DFT results

Task: estimate the DD-RSH-CAM result for hydrogen at an interstitial site in ordered In0.25Ga1.75O3 (P-1, triclinic).
Answer: E(1+/0) - E_VBM 5.38 eV and E_CBM - E(1+/0) 0.03 eV

Task: estimate the r2SCAN+U result for CoGaTeO6 (C2/c).
Answer: energy separation to the next valence band of the same spin 0.00 eV

Q: What does r2SCAN+rVV10 give for CH3EuO7S (P4_3, tetragonal)?
A: The m_h (∥ ab) is 42 m_0 and the hole mass parallel to the c-axis is 24 m_0.

Task: estimate the r2SCAN+rVV10 with HSE06 band edges result for cubic ZrN(100) on top of β-Lu2Si2O7(110) (remark: this method failed a lab check: a barrier's change between two metals on one substrate).
Answer: E_c − E_F at the interface 1.41 eV and E_F − E_v at the interface 5.31 eV

Task: estimate the HSE06 result for the cesium thallium gallium oxide Cs3Tl2GaO6 (C2/m, monoclinic) (ε_biax = +1.5% in the (010) plane, all other strains zero).
Answer: calculated band-gap energy 2.27 eV

Q: What does HSE06 give for Ca 2p3/2 in K2NiF4-type dicalcium germanate (I4/mmm, tetragonal)?
A: The E_B measured from E_VBM is 343.25 eV.

Task: estimate the r2SCAN result for PtCuAl2 intermetallic (I4/mmm, tetragonal).
Answer: frequency of the lowest Γ-point optical mode (negative values denote imaginary frequencies) 96.25 cm⁻¹

Task: estimate the r2SCAN result for Ti4GeN2S (P-6m2, hexagonal).
Answer: product of resistivity and electron mean free path along the least favourable axis 26.2 ×10⁻¹⁶ Ω m²

Q: What does PBEsol give for TiN (P-6m2) (on the lattice of MoN)?
A: The frequency of the lowest Γ-point optical mode (negative values denote imaginary frequencies) is 420.3 cm⁻¹.

Task: estimate the PBEsol result for RbBiS2 (R-3m) (remark: without LO-TO splitting).
Answer: ω_max(Γ) 250 cm⁻¹

Q: What does r2SCAN + SOC give for the silver copper indium telluride AgCu3In4Te8 (P1, triclinic) (remark: The undoped crystal's own electrons and holes change the coefficient by 10 μV/K or more up to 10¹⁸ per cm³ at 600 K and up to 10¹⁹ at 900 K, and the second set's often at heavier doping and lower temperature too. Those values, of which some even have their sign reversed, hang on the gap, and on giving electrons and holes the same relaxation time. r2SCAN usually makes a gap too narrow. HSE06 gives these bands a gap of 0.75 eV)?
A: The Seebeck coefficient S of the undoped material at room temperature is -398 uV/K, the Seebeck coefficient S of the undoped material at 600 K is -193 uV/K and the Seebeck coefficient S of the undoped material at 900 K is -137 uV/K.

Q: What does PBEsol give for FrCs2I3Br6 (C2/m, monoclinic) (remark: doubtful)?
A: The hole effective mass (harmonic mean over directions) is 1.278 m_0.

Task: estimate the r2SCAN result for CdAl4As4S (R3m).
Answer: Raman shift of the strongest line 357 cm⁻¹, area % of the strongest Raman peak 30, scattering efficiency of the most intense Raman band 260 ×10⁻⁹ per cm per sr, combined scattering efficiency of all Raman-active modes 860 ×10⁻⁹ per cm per sr and mean ε_∞ 7.67

Task: estimate the r2SCAN with HSE06 band edges result for arsenic substituting for germanium in alpha-quartz germanium oxide (P3_121, trigonal).
Answer: E(1+/1−) - E_VBM 4.16 eV and E_CBM - E(1+/1−) 1.31 eV

Q: What does r2SCAN give for the barium cerium cobalt sulfide BaCe2CoS5 (I4/mcm, tetragonal)?
A: The occupied Co 3d band center relative to the valence band maximum is -3.08 eV, the electron occupation of the 3p subshell per sulfur atom is 4.8 and the occupied S 3p band center relative to the valence band maximum is -3.22 eV.

Task: estimate the r2SCAN result for YZrAu6 intermetallic (Pmm2, orthorhombic).
Answer: N_4d(E_F) of Y in states/(eV·Y atom) 0.46, N_4d(E_F) of Zr in states/(eV·Zr atom) 1.14 and N_5d(E_F) of Au in states/(eV·Au atom) 0.062

Q: What does r2SCAN+rVV10 give for bilayer SrBi2O4 (remark: this method failed a lab check: normal stiffness)?
A: The interfacial normal stiffness is 60.3 GPa/nm.

Task: estimate the r2SCAN+rVV10 result for a film of SiO2(100) [P4_12_12] on cubic BaSnO3(110).
Answer: shortest interatomic distance across the interface 1.62 Å and interface dipole barrier 1.77 eV

Task: estimate the r2SCAN+rVV10 result for Pm-3m TmMg(111) on R-3c InF3(0001).
Answer: shortest interatomic distance across the interface 1.90 Å and interface dipole barrier -0.982 eV

Q: What does r2SCAN give for Sr2Bi2O2S3 (C2/m)?
A: The lattice thermal conductivity along the a axis at room temperature from the Boltzmann transport equation with r2SCAN is 1.25 W/m·K, the lattice thermal conductivity along the b axis at room temperature (BTE, r2SCAN) is 2.83 W/m·K, the c-axis lattice thermal conductivity at room temperature from the Boltzmann transport equation with r2SCAN is 0.99 W/m·K, the κ-weighted median phonon MFP (r2SCAN, BTE, 300 K) is 6.8 nm, the mean κ_lat at room temperature with no phonon–isotope scattering (r2SCAN phonon BTE) is 1.75 W/m·K and the four-phonon scattering fraction for heat-carrying modes at room temperature from the Boltzmann transport equation with r2SCAN is 13.3 %.

Q: What does r2SCAN give for the vanadium chromium ruthenium silicide VCrRuSi (F-43m, cubic)?
A: The minimum chromium–silicon bond distance d_min is 2.53 Å, the minimum vanadium–chromium bond distance d_min is 2.53 Å and the minimum vanadium–ruthenium bond distance d_min is 2.53 Å.

Task: estimate the r2SCAN result for the tungsten iron germanide WFeGe (F-43m, cubic).
Answer: elastic stiffness C11 391 GPa, elastic stiffness C12 157 GPa and elastic stiffness C44 120 GPa

Task: estimate the HSE06 result for CSi3 (P3m1, trigonal).
Answer: calculated band-gap energy 0.00 eV

Q: What does r2SCAN give for ScNiAl3 intermetallic (Pnma, orthorhombic)?
A: The absorption cross section per particle volume (C_abs/V) for a small sphere immersed in water, 400 to 700 nm is 14 μm²/μm³ and the absorption cross section per particle volume (C_abs/V) for a small sphere immersed in water, 700 to 1350 nm is 5.6 μm²/μm³.